wurtzite MgSe (space group P6₃mc, hexagonal) was studied in GGA-PBEsol, where its unit-cell volume (Z = 2) equals 104.6 Å³ and its volume per atom equals 26.15 Å³. Mg₂ScSn₃ (space group Cmmm, orthorhombic) was studied in GGA-PBEsol, where its conventional cell volume equals 269.9 Å³, its number of atoms in the cell equals 12 and its volume per atom equals 22.49 Å³. GeSi (space group Imm2, orthorhombic) was studied in rSCAN, where its volume of the conventional unit cell equals 257.0 Å³ and its number of formula units Z equals 6. PdPtTi₆ (space group Pm3̄, cubic) was studied in OFR2, where its conventional cell volume equals 125.4 Å³, its number of atoms in the cell equals 8 and its volume per atom equals 15.67 Å³. C₄H₆Cl₁₀Si₄ (space group P1̄, triclinic) was studied in r2SCAN+D3(BJ) (remark: doubtful: the cell isn't fully relaxed), where its unit cell volume equals 447.6 Å³ and its number of atoms in the cell equals 24. Within r²SCAN, Ir₁₂NiRu₃ (space group Immm, orthorhombic) is found to have a volume of the unit cell of 446.6 Å³ and a number of atoms in the cell of 32. CaF2-type Ga₂Pt was studied in optB88-vdW, where its unit cell volume (Z = 4) equals 217.6 Å³. Within revPBE, NbN (space group Fm-3m) (remark: doubtful: the cell's symmetry or starting geometry may have kept it from a lower structure) is found to have a unit cell volume of 87.32 Å³, a number of atoms in the cell of 8 and a volume per atom of 10.91 Å³. CdCu₃Mg₂Y₃ (space group Amm2, orthorhombic) was studied in OFR2, where its cell volume V equals 369.1 Å³ and its number of atoms in the cell equals 18. IrSi₂TiY₂ (space group P4̄m2, tetragonal) was studied in GGA-PBEsol, where its volume of the conventional unit cell (6 atoms) equals 112.7 Å³ and its volume per atom equals 18.79 Å³. BiTbTe₃ (space group R3̄m, rhombohedral) was studied in r2SCAN+rVV10, where its cell volume V (hexagonal axes, Z = 6) equals 1048 Å³. Within GGA-PBEsol, Rb2SeSO5 (space group P1) is found to have a cell volume V (Z = 1) of 187.8 Å³ and a volume per atom of 20.87 Å³. Within PET-MAD-S 1.6 (machine-learned potential), Br₂H₄K₃Rb₃ (space group C2, monoclinic) is found to have a conventional cell volume of 723.8 Å³ and a number of formula units Z of 2. Within CHGNet 0.3.0 (machine-learned potential), B₂Ni₁₃Y₃ (space group P6/mmm, hexagonal) is found to have a volume of the conventional unit cell of 231.0 Å³, a number of formula units Z of 1 and a volume per atom of 12.83 Å³. Al₂Ga₂In₃P₇ (space group R3m, rhombohedral) was studied in GGA-PBEsol, where its unit cell volume (hexagonal axes) equals 940.5 Å³, its number of atoms in the cell equals 42 and its volume per atom equals 22.39 Å³. Within HSE, Bi₂Fr₂Ga₂O (space group C2/m, monoclinic) is found to have a conventional cell volume of 473.8 Å³, a number of formula units Z of 2 and a volume per atom of 33.84 Å³. Within DFT-LDA, Re₄S₂Se₅Te (space group P3m1, trigonal) is found to have a volume of the conventional unit cell of 226.1 Å³, a number of formula units Z of 1 and a volume per atom of 18.84 Å³. Within HISS, RhTa₅ (space group Cmmm, orthorhombic) is found to have a unit-cell volume (Z = 2) of 205.3 Å³. Within mBEEF, C₂MoZr (space group R3m, rhombohedral) is found to have a conventional cell volume (hexagonal axes) of 138.3 Å³, a number of atoms in the cell of 12 and a volume per atom of 11.52 Å³. AlPt₃Sc₂ (space group R3̄m, rhombohedral) was studied in HSE, where its unit cell volume (hexagonal axes) equals 303.4 Å³ and its number of formula units Z equals 3. CsSe₃Ta₃ (space group P6₃/m, hexagonal) was studied in r²SCAN, where its cell volume (14 atoms) equals 392.4 Å³. Within HSE, Co₂CuTi₂ (space group P4/mbm, tetragonal) is found to have a volume of the unit cell (Z = 2) of 129.3 Å³. Within r2SCAN+U, K4Mg3VF12 (space group Im-3m) is found to have a conventional cell volume of 519.6 Å³ and a number of formula units Z of 2. Within r2SCAN+rVV10, Hg4TaCl6 (space group Pm) is found to have a volume of the conventional unit cell of 1157 Å³ and a number of formula units Z of 4.